Calculated properties

When ScNi9Zn2 (P4/mmm) is calculated with r2SCAN, the spontaneous magnetization is 0.30 T and the spin polarization at E_F is -71 %. When CoPdNi6 (P-6m2) is calculated with PET-OMat-S (machine-learned potential), the elastic stiffness c44 is 55.44 GPa, the Hill-averaged Poisson ratio is 0.333, the polycrystalline P-wave velocity is 5.578 km s⁻¹, the polycrystalline transverse sound velocity is 2.794 km s⁻¹ and the Debye temperature (elastic) is 414.0 K. When Ca2ScRuO6 (P21/c) is calculated with r2SCAN (remark: without LO-TO splitting), the maximum zone-center phonon frequency (no LO-TO splitting) is 764 cm⁻¹. When valence-band holes in barium borophosphate (P3121) is calculated with HSE06 + spin-orbit coupling, the Seebeck coefficient at 600 K and a carrier concentration of 1e+18 cm⁻³ is 695 μV K⁻¹, the Seebeck coefficient at 600 K and a carrier concentration of 1e+19 cm⁻³ is 497 μV K⁻¹, the Seebeck coefficient at 600 K and a carrier concentration of 1e+20 cm⁻³ is 300 μV K⁻¹ and the Seebeck coefficient at 600 K and a carrier concentration of 1e+21 cm⁻³ is 108 μV K⁻¹. We ran r2SCAN+rVV10 on antifluorite potassium selenide and found that its K/μ is 2.15, its compressional wave velocity is 3.58 km s⁻¹, its transverse speed of sound is 1.91 km s⁻¹, its average speed of sound is 2.14 km s⁻¹, its Θ_D is 191 K and its glass limit of κ_lat is 0.37 W m-1 K-1. We ran r2SCAN+SOC on SrV3O8 (C2/m) and found that its magnetic moment is 0.1 Bohr magnetons per atom. When CsKNa2S2 (P4mm) is calculated with HSE06+BSE, the RI at 589 nm (incl. excitons) is 2.237. When Li3LuBr6 (R3) is calculated with r2SCAN, the frequency of the lowest Γ-point optical mode (negative values denote imaginary frequencies) is 58.12 cm⁻¹, the mean electronic dielectric constant ε_∞ is 3.324, the n_∞ (orientational average) is 1.823 and the birefringence (n_e − n_o) is 0.004.